- AsHgInS (R3m, rhombohedral): DFT (r2SCAN) elastic modulus C44 19.77 GPa, ν (Hill average) 0.326, speed of sound (longitudinal, polycrystalline) 3.671 km/s, shear sound speed (polycrystalline) 1.864 km/s, Debye temperature from elastic constants 206.2 K
- Rb2Ag2SeTe (P-6m2): PET-MAD-S 1.6 (machine-learned potential) elastic modulus C44 12.79 GPa, ν (Hill average) 0.262, speed of sound (longitudinal, polycrystalline) 3.104 km/s, shear sound speed (polycrystalline) 1.762 km/s, Debye temperature from elastic constants 183.4 K
- Mo2TiSi2C5 (P3m1): PET-OMat-S (machine-learned potential) elastic modulus C44 26.84 GPa, ν (Hill average) 0.367, speed of sound (longitudinal, polycrystalline) 7.267 km/s, shear sound speed (polycrystalline) 3.326 km/s, Debye temperature from elastic constants 487.2 K
- GaIrRhSc (F-43m, cubic): DFT (PBEsol) elastic modulus C44 101.8 GPa, ν (Hill average) 0.317, speed of sound (longitudinal, polycrystalline) 5.165 km/s, shear sound speed (polycrystalline) 2.676 km/s, Debye temperature from elastic constants 364.3 K
- CoNi4Pd3 (I4/mmm, tetragonal): PET-OMat-S (machine-learned potential) elastic modulus C44 107.2 GPa, ν (Hill average) 0.314, speed of sound (longitudinal, polycrystalline) 5.299 km/s, shear sound speed (polycrystalline) 2.759 km/s, Debye temperature from elastic constants 395.0 K
- HgZn3Se4 (I-42m): PET-MAD-S 1.6 (machine-learned potential) elastic modulus C44 33.96 GPa, ν (Hill average) 0.310, speed of sound (longitudinal, polycrystalline) 3.850 km/s, shear sound speed (polycrystalline) 2.020 km/s, Debye temperature from elastic constants 232.2 K
- BiGa4P2Sb (P-4m2, tetragonal): DFT (PBEsol) elastic modulus C44 38.87 GPa, ν (Hill average) 0.273, speed of sound (longitudinal, polycrystalline) 4.287 km/s, shear sound speed (polycrystalline) 2.395 km/s, Debye temperature from elastic constants 272.5 K
- AsNSc2 (P4/mmm, tetragonal): PET-OMat-S (machine-learned potential) elastic modulus C44 57.42 GPa, ν (Hill average) 0.223, speed of sound (longitudinal, polycrystalline) 6.743 km/s, shear sound speed (polycrystalline) 4.024 km/s, Debye temperature from elastic constants 522.2 K
- Ta6W (R-3): EAM (force field) elastic modulus C44 69.07 GPa, ν (Hill average) 0.335, speed of sound (longitudinal, polycrystalline) 4.261 km/s, shear sound speed (polycrystalline) 2.125 km/s, Debye temperature from elastic constants 272.6 K
- AuInPd2Sn2 (P-3m1, trigonal): PET-MAD-S 1.6 (machine-learned potential) elastic modulus C44 2.30 GPa, ν (Hill average) 0.445
- Al2As5GaIn2 (I-4m2, tetragonal), same cell size and shape as In2GaAl2Sb5: DFT (r2SCAN) elastic modulus C44 27.81 GPa, ν (Hill average) -0.003, speed of sound (longitudinal, polycrystalline) 3.678 km/s, shear sound speed (polycrystalline) 2.605 km/s, Debye temperature from elastic constants 266.0 K
- Ge4Ni3Sr2Zn (P-4m2, tetragonal): SevenNet-l3i5 (machine-learned potential) elastic modulus C44 32.87 GPa, ν (Hill average) 0.350, speed of sound (longitudinal, polycrystalline) 4.141 km/s, shear sound speed (polycrystalline) 1.991 km/s, Debye temperature from elastic constants 253.5 K
- C2N2TaW3 (P3m1, trigonal): PET-OMAD-S (machine-learned potential) elastic modulus C44 265.7 GPa, ν (Hill average) 0.247, speed of sound (longitudinal, polycrystalline) 6.434 km/s, shear sound speed (polycrystalline) 3.729 km/s, Debye temperature from elastic constants 564.9 K
- N3Zr4 (I4/mmm, tetragonal): PET-OMat-S (machine-learned potential) elastic modulus C44 99.25 GPa, ν (Hill average) 0.263, speed of sound (longitudinal, polycrystalline) 7.006 km/s, shear sound speed (polycrystalline) 3.974 km/s, Debye temperature from elastic constants 547.4 K
- Al3Zn (I4/mmm, tetragonal): SevenNet-0 (machine-learned potential) elastic modulus C44 9.54 GPa, ν (Hill average) 0.418, speed of sound (longitudinal, polycrystalline) 4.675 km/s, shear sound speed (polycrystalline) 1.758 km/s, Debye temperature from elastic constants 234.2 K
- MoNbP4Ta2 (P3m1, trigonal): PET-MAD-S 1.6 (machine-learned potential) elastic modulus C44 157.0 GPa, ν (Hill average) 0.228, speed of sound (longitudinal, polycrystalline) 5.988 km/s, shear sound speed (polycrystalline) 3.556 km/s, Debye temperature from elastic constants 470.9 K